With PBEsol, we obtain for Zr2C in P-3m1 a bulk modulus K of 120 GPa. With r²SCAN, we obtain for ZnAlAsSe in Pmm2 a density ρ of 4.48 g/cm³ and a cohesive energy per atom of 3.31 eV/atom. Calculations on Ba2SnSbSe5 in Cmc21 with r2SCAN+rVV10 yield a Sn–Se nearest-neighbor distance of 2.58 Å, a Sb–Se nearest-neighbor distance of 2.59 Å and a Ba–Se nearest-neighbor distance of 3.23 Å. With HSE06, we obtain for ordered Ga0.75Al0.25P0.5Sb0.5 in Pmm2 a minimum optical phonon frequency ω_min at the Γ point (imaginary modes negative) of 56.91 cm^-1. With r2SCAN+rVV10, we obtain for rhombohedral MgAl2Se4(0001) with a trigonal MgBr2(0001) overlayer, coincidence cell 2 a W_sep of 0.169 J/m2, a shortest nearest-neighbour distance across the interface of 3.67 Å and an interface dipole potential step ΔV of -0.0315 eV. With r2SCAN + SOC, we obtain for SrCoWO6 in C2 an orbital magnetic moment of cobalt with spins along [−0.82 0 1] of 0.011 μ_B and an orbital magnetic moment of cobalt with spins along [1 0 0.73] of 0.028 μ_B. Calculations on PdCu5Zn2 in Pbam with r²SCAN yield a magnitude of e²qQ/h at the Zn site of 4.38 MHz and a highest Zn NQR frequency of 1.31 MHz. Calculations on hexagonal MoTe2(0001) with a rhombohedral RbTbS2(0001) overlayer with r2SCAN+rVV10 yield a W_sep of 0.218 J/m2, a shortest nearest-neighbour distance across the interface of 3.62 Å and an interface dipole potential step ΔV of -2.19 eV. With PBEsol, we obtain for Na2AcLuS4 in P2/m a transverse elastic wave velocity in the polycrystal of 2.307 km s⁻¹ and a θD from elastic constants of 264.3 K. Calculations on Na2Sn(CO3)(SO4) in P21/m with r²SCAN yield a Na-site Vzz of 0.77 ×10²¹ V/m², an EFG asymmetry (Na) of 0.84, a magnitude of e²qQ/h at the Na site of 1.93 MHz, a highest Na NQR frequency of 1.07 MHz, a Sn-site Vzz of -22.5 ×10²¹ V/m² and an EFG asymmetry (Sn) of 0.25. With r²SCAN, we obtain for LaTiSbO6 in P312 a bulk modulus K of 145 GPa. With r2SCAN + SOC, we obtain for Y2Co2In in Immm an orbital moment of Co for c-axis magnetisation of 0.080 μ_B, an orbital moment of In for c-axis magnetisation of 0.001 μ_B, an orbital contribution to the Co magnetic moment with spins oriented along the a axis of 0.067 μ_B and an orbital contribution to the In magnetic moment with spins oriented along the a axis of -0.003 μ_B. With r²SCAN, we obtain for Nb14FePt in P4/mmm an average Bader charge of Nb of 0.18 e, an average Bader charge of Fe of -0.67 e and an average Bader charge of Pt of -1.86 e. Calculations on ZrNb4Mn5 in P4/mmm with r²SCAN yield a real dielectric function ε1(633 nm) of 3.1 and an ε″(633 nm) of 31. Calculations on Pr2Co2Al in Immm with r²SCAN yield an average Bader charge of Pr of 1.18 e, an average Bader charge of Co of -1.27 e and an average Bader charge of Al of 0.18 e. Experimentally, SnS (orthorhombic, Pnma) has a band gap of 1.08 eV (single crystal, 300 K, indirect, optical absorption). Calculations on SnS in P4/nmm (started as Cmce) with r2SCAN+rVV10 (remark: doubtful: differences from other cells or methods may come from unequal k-meshes, smearings or other settings) yield a computed band gap of 0.4 eV.